FeInGaSe4 [#82] was studied in r2SCAN (remark: another spin order may be lower), where its magnetic moment per formula unit equals 4.00 μB. GeB3O6 [#14] was studied in r2SCAN, where its magnetic moment per formula unit equals 0.00 μB.